| formula | space group | theory | result |
|---|---|---|---|
| Ga12ZnAs2Te13 | Cm | r2SCAN+rVV10 | unit cell volume 1632 Å³; number of atoms in the cell 56 |
| titanium molybdenum boride (TiMoB2) | Pmc21 | r2SCAN | volume of the conventional unit cell (8 atoms) 82.24 Å³; volume per atom 10.28 Å³ |
| aluminium monofluoride (AlF) | P4/nmm | r2SCAN | unit cell volume 47.76 Å³; number of atoms in the cell 4 |
| LaPd2Ge3 | P6/mmm | PBE | unit cell volume (6 atoms) 116.7 Å³ |
| ordered Cs0.75K0.25Cl | Cmmm | r2SCAN+rVV10 | cell volume (16 atoms) 619.7 Å³; volume per atom 38.73 Å³ |
| NiCuP2 | P-3m1 | PET-OMat-S (machine-learned potential) | cell volume 54.08 Å³; number of atoms in the cell 4 |
| Ni2SeS | Pbcm | r2SCAN+rVV10 | cell volume 238.1 Å³; number of formula units Z 4; volume per atom 14.88 Å³ |
| Ti4RuFe3 | P4/mmm | r2SCAN | volume of the conventional unit cell 105.4 Å³; number of formula units Z 1; volume per atom 13.18 Å³ |